Calculated properties

| crystal | symmetry | theory | result |
|---|---|---|---|
| Zr$_3$CuO | Cmcm | r2SCAN+rVV10 | conventional cell volume 325.8 Å³; number of formula units Z 4; volume per atom 16.29 Å³ |
| Mn2Se2S | R-3m | r²SCAN | cell volume (hexagonal axes) 307.2 Å³; number of atoms in the cell 15; volume per atom 20.48 Å³ |
| InGa$_4$P$_5$ | I-4 | GFN1-xTB (tight binding) | unit cell volume 459.0 Å³; number of atoms in the cell 20 |
| Na$_3$Ce$_2$VSe$_6$ | C2/m | r2SCAN+rVV10 | volume of the unit cell 595.9 Å³; number of atoms in the cell 24 |
| InGaO$_2$ | P6$_3$/mmc | r2SCAN+D3(BJ) | unit-cell volume 100.1 Å³; number of formula units Z 2 |
| ZrTa$_2$C$_3$ | P-3m1 | PBEsol | cell volume V (6 atoms) 68.79 Å³; volume per atom 11.46 Å³ |
| Ta30N49 | Cm | r²SCAN | volume of the conventional unit cell (158 atoms) 2041 Å³ |
| UTa4N5 | P63/mmc | r²SCAN | unit cell volume (Z = 2) 226.0 Å³; volume per atom 11.30 Å³ |
| HfTi$_2$Mo$_2$N$_5$ | R3m | PBEsol | unit-cell volume (hexagonal axes, 30 atoms) 297.7 Å³; volume per atom 9.923 Å³ |
| AlBN$_2$ | P3m1 | r²SCAN | unit-cell volume 32.87 Å³; number of formula units Z 1 |
| nickel germanide (NiGe) | P6/mmm | PET-OMat-S (machine-learned potential) | unit cell volume (6 atoms) 86.13 Å³ |
| Zr4TiC2Se | P-6m2 | vdW-DF3-opt2 | cell volume (8 atoms) 133.9 Å³; volume per atom 16.74 Å³ |
| TiNbMoSi$_6$ | P2 | PET-MAD-S 1.6 (machine-learned potential) | unit-cell volume 124.4 Å³; number of atoms in the cell 9 |
| KBH8O7 | P-1 | PBE+D3(BJ) | unit-cell volume 320.4 Å³; number of atoms in the cell 34 |
| BaSrZr$_2$O$_6$ | P4/mmm | LDA | unit cell volume 140.6 Å³; number of formula units Z 1 |
| NiPtCu$_{12}$ | P-1 | MACE-MPA-0 (machine-learned potential) | volume of the conventional unit cell (Z = 1) 171.5 Å³ |